We ran optB86b-vdW on AlSbO4 in Cmmm, No. 65 and found that its formation energy is -2.23 eV/atom.